DFT results

* Fm-3m NdS(100) on R-3m NaYS2(0001), fit 2: r²SCAN+rVV10 shortest distance across 2.54 Å, interface dipole 1.53 eV
* Fm-3m Ag(111) on R-3c Ga2O3(0001): r²SCAN+rVV10 shortest distance across 2.59 Å, interface dipole -0.544 eV
* R-3c RhF3(01-12) on P3121 AlPO4(10-10): r²SCAN+rVV10 shortest distance across 1.73 Å
* Ta$_{2}$Se$_{3}$ (10$\bar{1}$) deposited on Rb$_{2}$Te (110): r²SCAN+rVV10 shortest distance across 3.25 Å, interface dipole 1.36 eV
* MgGeP$_{2}$ (101) deposited on AgGaSe$_{2}$ (101), lattice match 3: r²SCAN+rVV10 shortest distance across 2.28 Å
* HfW$_{2}$ (110) deposited on Nb$_{2}$O$_{5}$ (100): r²SCAN+rVV10 shortest distance across 2.05 Å, interface dipole -0.72 eV
* trigonal SiO$_{2}$ (10$\bar{1}$0) deposited on AlInN$_{2}$ (010) [wurtzite (10-10)]: r²SCAN+rVV10 shortest distance across 1.76 Å
* ZrIr$_{3}$ (110) deposited on La$_{2}$Zr$_{2}$O$_{7}$ (110): r²SCAN+rVV10 shortest distance across 2.05 Å, interface dipole 0.81 eV
* ScAl$_{3}$ (100) deposited on InGaSb$_{2}$ (001) [zincblende (100)]: r²SCAN+rVV10 shortest distance across 2.67 Å, interface dipole -0.52 eV
* Zn (0001) deposited on hexagonal Si$_{3}$N$_{4}$ (0001): r²SCAN+rVV10 shortest distance across 2.11 Å, interface dipole -0.41 eV
* Pnma HfSi(110) on Fd-3m C(100), fit 3: r²SCAN+rVV10 shortest distance across 1.97 Å, interface dipole -1.13 eV
* ScAl$_{3}$ (100) deposited on SrAl$_{4}$O$_{7}$ (100): r²SCAN+rVV10 shortest distance across 1.85 Å, interface dipole 2.15 eV
* MoN (10$\bar{1}$0) deposited on Ba$_{2}$ZrO$_{4}$ (001): r²SCAN+rVV10 shortest distance across 2.25 Å, interface dipole 3.26 eV
* BiFeO$_{3}$ (11$\bar{2}$0) deposited on Cu$_{3}$NbS$_{4}$ (110): r²SCAN+rVV10 shortest distance across 1.93 Å
* Fm-3m Ag(110) on P-3m1 SrZn2P2(0001), fit 3: r²SCAN+rVV10 shortest distance across 2.53 Å, interface dipole 0.0862 eV
* PtCoO$_{2}$ (0001) deposited on Ag$_{2}$GeO$_{3}$ (001): r²SCAN+rVV10 shortest distance across 1.99 Å, interface dipole -0.30 eV
* Ru (10$\bar{1}$0) deposited on SrMoO$_{4}$ (101): r²SCAN+rVV10 shortest distance across 2.16 Å, interface dipole 2.36 eV
* MgPd (111) deposited on WSe$_{2}$ (0001): r²SCAN+rVV10 shortest distance across 2.44 Å, interface dipole 0.18 eV
* Ir (110) deposited on K$_{2}$Se$_{3}$ (100), lattice match 2: r²SCAN+rVV10 shortest distance across 2.41 Å, interface dipole 0.124 eV
* Na (100) deposited on Rb$_{2}$CaH$_{4}$ (001): r²SCAN+rVV10 shortest distance across 2.27 Å, interface dipole 1.54 eV
* P63/mmc Ti3Al(0001) on P4/nmm LaOF(100), fit 2: r²SCAN+rVV10 shortest distance across 1.92 Å, interface dipole 2.94 eV
* NaNO$_{3}$ (0001) deposited on SiO$_{2}$ (101) (P4$_{1}$2$_{1}$2): r²SCAN+rVV10 shortest distance across 1.70 Å, interface dipole -2.04 eV
* Zn (0001) deposited on ZnSe (110): r²SCAN+rVV10 shortest distance across 2.60 Å, interface dipole -0.417 eV
* YSb (100) deposited on ZnO (10$\bar{1}$0): r²SCAN+rVV10 shortest distance across 2.22 Å, interface dipole -0.46 eV
* F-43m BN(110) on I-42d SiO2(001), fit 3: r²SCAN+rVV10 shortest distance across 1.43 Å, interface dipole -1.06 eV
* CuAu$_{3}$ (110) deposited on SrF$_{2}$ (110): r²SCAN+rVV10 shortest distance across 2.09 Å, interface dipole 1.94 eV
* PtSe$_{2}$ (0001) deposited on CaMg$_{2}$Sb$_{2}$ (0001): r²SCAN+rVV10 shortest distance across 2.66 Å, interface dipole 0.97 eV
* ScSe (100) deposited on Rb$_{2}$S (111): r²SCAN+rVV10 shortest distance across 3.48 Å, interface dipole 0.725 eV
* AlPO$_{4}$ (10$\bar{1}$0) deposited on trigonal SiO$_{2}$ (10$\bar{1}$0): r²SCAN+rVV10 shortest distance across 1.67 Å
* Fm-3m Rh(100) on P213 FeSi(100): r²SCAN+rVV10 shortest distance across 2.19 Å, interface dipole 0.510 eV
* Sb$_{2}$Te (0001) deposited on AlP (110): r²SCAN+rVV10 shortest distance across 2.82 Å, interface dipole -0.39 eV
* P6/mmm TaB2(0001) on P-3m1 SrMg2N2(0001): r²SCAN+rVV10 shortest distance across 2.41 Å, interface dipole 2.92 eV